Computed values

## Mg2GeS4 (Pnma), Mg vacancy, Wyck. 4c, x/a = 0.23, y/b = 0.25, z/c = 0.5
DFT-HSE06 results
transition level above valence band (0/-2): 1.34 eV
transition level below conduction band (0/-2): 2.16 eV

## La2PtCuAu (P2_1/m)
DFT-r2SCAN results
mean Bader basin volume (La): 22.9 Å³
mean Bader basin volume (Pt): 26.0 Å³
mean Bader basin volume (Cu): 16.3 Å³
mean Bader basin volume (Au): 30.7 Å³

## CsTl2HgBr6 (Cm)
r²SCAN+rVV10 results
nearest neighbours (Hg–Br): 2.54 Å
nearest neighbours (Tl–Br): 2.88 Å
nearest neighbours (Cs–Br): 3.61 Å

## Na2NpS3 (C2/m)
DFT-r2SCAN results
nearest neighbours (Np–S): 2.70 Å
nearest neighbours (Na–S): 2.81 Å

## BaSrSn (Pnma)
DFT-r2SCAN results
electron mass (along a): 0.29 m_e
electron mass (along c): 0.31 m_e
electron mass (along b): 0.42 m_e

## GdSiO3(OH) (P2_1/c)
DFT-r2SCAN results
electrons per atom (filled shells, Gd 5d): 1.1
band centre from the valence band top (filled shells, Gd 5d): -2.87 eV
electrons per atom (filled shells, Gd 4f): 7.1
band centre from the valence band top (filled shells, Gd 4f): -2.19 eV
electrons per atom (filled shells, H 1s): 0.3
band centre from the valence band top (filled shells, H 1s): -7.17 eV

## CdPbO3 (R-3)
DFT-r2SCAN results
volume: 14.1 Å³/atom

## Cs2SeI4 (I4/mmm), (001)-plane biaxial strain: -2.4%
DFT-r2SCAN results
volume: 51.3 Å³/atom

## ordered MgAl1.5Ga0.5O4 (Cm)
GW (G0W0 from PBEsol) results
calculated widest gap near the Fermi level: 6.432 eV
calculated gap between filled and empty levels: 6.432 eV

## copper aluminate spinel, -1% uniaxial deformation along [001]
MVS results
magnetic moment: 0.14 μB/atom

## ZnSiTeO6 (P-31c), 300 K
DFT-r2SCAN results
frequency below which heat is carried in 100 nm grains (50%): 99 cm-1
frequency below which heat is carried in 100 nm grains (90%): 382 cm-1

## Sr6Ge2ON (Fm-3m)
r²SCAN+rVV10 results
colour CIELAB (L*): 60
colour CIELAB (a*): -4
colour CIELAB (b*): -5
colour CIELAB (C*): 6